Crystal & Symmetry & Method & Result \\
\hline
trigonal strontium chromium platinum oxide Sr$_6$Cr$_5$PtO$_{18}$ & P3m1 & PBE+U & unit cell volume 373.5 Å³; number of formula units Z 1 \\
orthorhombic barium calcium tin oxide BaCaSnO$_4$ & Cmc2$_1$ & rigid-ion Morse (force field) & unit-cell volume 422.6 Å³; number of formula units Z 4; volume per atom 15.09 Å³ \\
orthorhombic Sc$_5$As$_4$Se & Immm & r²SCAN & unit cell volume 409.4 Å³; number of atoms in the cell 20; volume per atom 20.47 Å³ \\
orthorhombic terbium manganite & Pnma & r2SCAN+D4 & unit cell volume 225.2 Å³; number of atoms in the cell 20; volume per atom 11.26 Å³ \\
orthorhombic cobalt(II,III) oxide & Pmma & r²SCAN & unit cell volume (Z = 4) 260.4 Å³; volume per atom 9.300 Å³ \\
alpha-PbO2-type titanium dioxide & - & GGA-PBE & unit cell volume (Z = 4) 125.7 Å³; volume per atom 10.48 Å³ \\
trigonal Na$_9$(N$_3$)I$_8$ & P$\bar{3}$1m & GGA-PBE & cell volume V 624.6 Å³; number of formula units Z 1 \\
pretulite (scandium phosphate) & - & r²SCAN & unit cell volume 251.8 Å³; number of atoms in the cell 24 \\
rhombohedral barium hafnium oxide Ba$_2$Hf$_7$O$_{16}$ & R$\bar{3}$ & HSE & unit cell volume (hexagonal axes) 969.0 Å³; number of formula units Z 3 \\
Ba2LaBiO6 & C2/m & HSE & unit cell volume (20 atoms) 337.4 Å³ \\
orthorhombic intermetallic YMgGa & Pnma & GGA-PBE & unit-cell volume 276.1 Å³; number of atoms in the cell 12 \\
trigonal GaSb$_3$As$_4$ & P$\bar{3}$m1 & DFT-LDA & unit cell volume (Z = 1) 183.8 Å³ \\